First-principles data

We ran DFT-r2SCAN on amorphous Mg61Ta32Ni7 (remark: a learned potential made the glass; the alloy has partly unmixed; some cells are partly ordered) and found that its vibrational entropy at 300 K is 4.09 k_B per atom and its energy of zero-point motion is 31.5 meV/atom. We ran r²SCAN+rVV10 on amorphous Si83Li17 oxide (remark: a learned potential made the glass) and found that its vibrational entropy at 300 K is 1.72 k_B per atom and its energy of zero-point motion is 101 meV/atom. When amorphous Si0.57B0.31Al0.12O0.6N0.79 is calculated with r²SCAN+rVV10 (remark: a learned potential made the glass), the vibrational entropy at 300 K is 1.29 k_B per atom and the energy of zero-point motion is 116 meV/atom. When amorphous Te64Ge36 is calculated with r²SCAN+rVV10 (remark: a learned potential made the glass), the vibrational entropy at 300 K is 5.63 k_B per atom and the energy of zero-point motion is 20.3 meV/atom. When amorphous Fe39Co31B30 is calculated with DFT-r2SCAN (remark: a learned potential made the glass), the vibrational entropy at 300 K is 2.71 k_B per atom and the energy of zero-point motion is 55.6 meV/atom. We ran r²SCAN+rVV10 on amorphous As15Ge12Se63Te10 (remark: a learned potential made the glass) and found that its vibrational entropy at 300 K is 5.12 k_B per atom and its energy of zero-point motion is 25.9 meV/atom. We ran r²SCAN+rVV10 on amorphous ZrO2-SiO2 (27 mol% SiO2, balance ZrO2) (remark: a learned potential made the glass) and found that its vibrational entropy at 300 K is 2.09 k_B per atom and its energy of zero-point motion is 77.9 meV/atom. We ran r²SCAN+rVV10 on amorphous SnO2-Ga2O3-ZnO (molar ratio 77.2:8.7:14.1) (remark: a learned potential made the glass) and found that its vibrational entropy at 300 K is 2.41 k_B per atom and its energy of zero-point motion is 68.2 meV/atom. We ran r²SCAN+rVV10 on amorphous Al2O3/In2O3-doped ZnO (8.3 mol% Al2O3 and 2.8 mol% In2O3) (remark: a learned potential made the glass) and found that its vibrational entropy at 300 K is 2.65 k_B per atom and its energy of zero-point motion is 63.2 meV/atom. We ran r²SCAN+rVV10 on amorphous Si58La30Ca12 oxide (remark: a learned potential made the glass) and found that its vibrational entropy at 300 K is 2.18 k_B per atom and its energy of zero-point motion is 84.8 meV/atom. We ran r²SCAN+rVV10 on amorphous SiO2-La2O3-ZrO2 (molar ratio 62.1:24.2:13.7) (remark: a learned potential made the glass) and found that its vibrational entropy at 300 K is 2.30 k_B per atom and its energy of zero-point motion is 80.8 meV/atom. When a-B0.216C0.784:H (49 at.% H, mass density 1.324 g cm⁻³) is calculated with r²SCAN+rVV10 (remark: a learned potential made the glass), the vibrational entropy at 300 K is 0.888 k_B per atom and the energy of zero-point motion is 221 meV/atom. We ran r²SCAN+rVV10 on amorphous SiO2-B2O3-GeO2 (molar ratio 60.7:19:20.2) (remark: a learned potential made the glass; the cells have voids) and found that its vibrational entropy at 300 K is 1.80 k_B per atom and its energy of zero-point motion is 108 meV/atom. When amorphous Te67Ge24Ag9 is calculated with r²SCAN+rVV10 (remark: a learned potential made the glass), the vibrational entropy at 300 K is 5.82 k_B per atom and the energy of zero-point motion is 18.7 meV/atom. We ran r²SCAN+rVV10 on amorphous SiO2-P2O5-Al2O3 (molar ratio 74.2:17:8.8) (remark: a learned potential made the glass) and found that its vibrational entropy at 300 K is 1.73 k_B per atom and its energy of zero-point motion is 104 meV/atom. When amorphous Zr78P22 is calculated with DFT-r2SCAN (remark: a learned potential made the glass), the vibrational entropy at 300 K is 4.02 k_B per atom and the energy of zero-point motion is 32.4 meV/atom. When amorphous Al2O3-MgO-SiO2 (molar ratio 42.9:47.1:10) is calculated with r²SCAN+rVV10 (remark: a learned potential made the glass), the vibrational entropy at 300 K is 1.70 k_B per atom and the energy of zero-point motion is 87.4 meV/atom. When amorphous HfO2-doped Ga2O3 (11.3 mol% HfO2) is calculated with r²SCAN+rVV10 (remark: a learned potential made the glass), the vibrational entropy at 300 K is 2.27 k_B per atom and the energy of zero-point motion is 71.4 meV/atom. We ran r²SCAN+rVV10 on amorphous Hf76Al16Ti8 oxide (remark: a learned potential made the glass) and found that its vibrational entropy at 300 K is 2.30 k_B per atom and its energy of zero-point motion is 71.3 meV/atom. When amorphous As44Se34Ge22 is calculated with r²SCAN+rVV10 (remark: a learned potential made the glass), the vibrational entropy at 300 K is 4.63 k_B per atom and the energy of zero-point motion is 28.6 meV/atom. When amorphous Ge42Si22Te36 is calculated with r²SCAN+rVV10 (remark: a learned potential made the glass), the vibrational entropy at 300 K is 4.52 k_B per atom and the energy of zero-point motion is 31.5 meV/atom. When amorphous Hf0.5Al0.26Zr0.15La0.09O1.09N0.49 is calculated with r²SCAN+rVV10 (remark: a learned potential made the glass), the vibrational entropy at 300 K is 2.30 k_B per atom and the energy of zero-point motion is 71.7 meV/atom. We ran DFT-r2SCAN on amorphous Fe54Co23P23 (remark: a learned potential made the glass) and found that its vibrational entropy at 300 K is 3.37 k_B per atom and its energy of zero-point motion is 40.7 meV/atom. When amorphous BaO-ZnO-SiO2 (molar ratio 45:32:23) is calculated with r²SCAN+rVV10 (remark: a learned potential made the glass), the vibrational entropy at 300 K is 3.02 k_B per atom and the energy of zero-point motion is 63.3 meV/atom.